Formula; Symmetry; Functional; Result
Ba3CoO5; Pnma; r²SCAN; "volume of the conventional unit cell 630.4 Å³; number of atoms in the cell 36"
ScNi4Au; F-43m, cubic; r²SCAN; "volume of the conventional unit cell 309.1 Å³; number of formula units Z 4"
SbTeBr; P3m1, trigonal; HSE06+D3; volume of the conventional unit cell (3 atoms) 100.1 Å³
MgHf3N4; Pm-3m, cubic; r²SCAN; "volume of the conventional unit cell 89.92 Å³; number of formula units Z 1"
PtPd2NiSi4; Pm; GGA-PBEsol; "volume of the conventional unit cell 111.7 Å³; number of atoms in the cell 8"
Pd6CoPtNi4; Amm2; r²SCAN; volume of the conventional unit cell (24 atoms) 322.4 Å³
W2S3Te; P3m1; PBE+D3(BJ); "volume of the conventional unit cell 113.1 Å³; number of atoms in the cell 6"
Fe15Pt40As; P1; r²SCAN; volume of the conventional unit cell (56 atoms) 824.9 Å³
TaNb6N7; P-6m2, hexagonal; GGA-PBE; volume of the conventional unit cell (Z = 1) 153.0 Å³
Lu2S3; R-3m, rhombohedral; rev-vdW-DF2; volume of the conventional unit cell (hexagonal axes, Z = 3) 372.7 Å³
ZnWO4; C2/c, monoclinic; rVV10; "volume of the conventional unit cell 297.5 Å³; number of atoms in the cell 24; volume per atom 12.39 Å³"
davemaoite (CaSiO3); Pm-3m, cubic; HSE; volume of the conventional unit cell (5 atoms) 45.40 Å³